Calculated properties

Cs5FeO4 (No. 14); r2SCAN+U+rVV10; effective hole mass m_h parallel to [10−1] 27 m₀; m_h* at 26° from [101] 28 m₀
Sr2CrF6 (No. 136); r2SCAN+U; m_h (∥ ab) 42 m₀
NaAcTiO4 (P4/nmm); r²SCAN; m_h (∥ ab) 1.6 m₀
TbScS3 (No. 62); r²SCAN; m_h* (∥ b) 0.29 m₀; hole effective mass along [001] 1.4 m₀; hole eff. mass (a direction) 2.0 m₀
Ca4GeSi (R-3m); r²SCAN; m_h (∥ ab) 2.4 m₀; hole effective mass along [001] 3.0 m₀
C11H12O3 (No. 5); r2SCAN+rVV10; m_h* (∥ b) 4.6 m₀; hole effective mass along [001] 7.8 m₀
Ta3SCl7 (Cm); r2SCAN+rVV10; m_h* (∥ b) 5.5 m₀; hole eff. mass (a direction) 8.0 m₀; effective mass of holes along c* 16 m₀
Ca5ZnO6 (No. 12); r²SCAN; hole effective mass m_h* at 24° from [100] 3.3 m₀; effective hole mass along a direction tilted 24° from the normal to the a–b plane 4.5 m₀; m_h* (∥ b) 6.1 m₀
K4Mg3F10 (I4/mmm); r²SCAN; m_h (∥ ab) 8.2 m₀; hole effective mass along [001] 9.7 m₀
Ca3PbTe4 (No. 47); r2SCAN+rVV10; m_h* (∥ b) 0.077 m₀; hole effective mass along [001] 2.6 m₀; hole eff. mass (a direction) 2.7 m₀
TaNS (R-3m); r2SCAN+rVV10; m_h (∥ ab) 0.74 m₀; hole effective mass along [001] 8.0 m₀
K3I2Br (No. 71); r2SCAN+rVV10; hole eff. mass (a direction) 0.87 m₀; m_h* (∥ b) 3.7 m₀; hole effective mass along [001] 4.4 m₀
Cs5H4Br (No. 12); r2SCAN+rVV10; m_h* (∥ b) 1.2 m₀; m* of holes at 2° from the c-axis 2.2 m₀; effective hole mass along a direction tilted 2° from the normal to the b–c plane 4.6 m₀
Na2TlPaTe4 (No. 10); r2SCAN+rVV10; effective mass of holes along c* 0.39 m₀; m_h* (∥ b) 1.3 m₀; hole eff. mass (a direction) 2.6 m₀
KNaCdO2 (No. 15); r²SCAN; m* of holes at 11° from the c-axis 1.5 m₀; effective hole mass along a direction tilted 11° from the normal to the b–c plane 2.3 m₀; m_h* (∥ b) 4.5 m₀
C18H15N5O (P-1); r2SCAN+rVV10; hole mass 16° off the (010) normal 13 m₀; m_h* at 13° from [11−1] 31 m₀